DFT results

1. PtAsO₂F₆ (Cmmm): PBEsol+SOC (remark: another spin order may be lower) magnetic moment per formula unit 0.83 μB
2. Sr3AlAs3 (Cmce): GGA-PBEsol magnetic moment per formula unit 0.00 μB
3. ZnIr₃Fe₂ (P4/mmm): HSE06 hybrid DFT magnetic moment per formula unit 8.66 μB
4. Cu₄ScLa (P6/mmm): r2SCAN meta-GGA magnetic moment per formula unit 0.00 μB
5. SnInBaH (P3m1): HSE06 hybrid DFT magnetic moment per formula unit 0.00 μB
6. AlCuLi₂SiS₅ (C222₁): HSE06 hybrid DFT magnetic moment per formula unit 0.00 μB
7. Cu3NbSe3S (R3m): r2SCAN meta-GGA magnetic moment per formula unit 0.00 μB
8. AuSr₁₆Tl₁₅Br₃₂Cl₁₆ (P2): r²SCAN+rVV10 magnetic moment per formula unit 0.00 μB
9. MnSr₂O₃ (C2/c): r2SCAN meta-GGA magnetic moment per formula unit 0.00 μB
10. Pt₂RhNi₃ (P3m1): rMS-RPBEl (remark: another spin order may be lower) magnetic moment per formula unit 3.27 μB
11. Au₂Ni₂Se₅ (Pca2₁): r²SCAN+rVV10 magnetic moment per formula unit 0.00 μB
12. Al₃MnCa₃Si₂ (P6̄2m): r2SCAN meta-GGA magnetic moment per formula unit 3.58 μB
13. BaCr2O5 (C2/m): r2SCAN meta-GGA (remark: another spin order may be lower) magnetic moment per formula unit 4.0 μB
14. CdPd₂Ce₂ (P4/mbm): GGA-PBEsol (remark: other calculations of this phase find no net moment) magnetic moment per formula unit 1.13 μB
15. PbSnRh₄Fe₂ (Cmmm): GGA-PBEsol (remark: another spin order may be lower) magnetic moment per formula unit 7.62 μB
16. CaBe(CO3)F2 (Pm): r2SCAN meta-GGA magnetic moment per formula unit 0.00 μB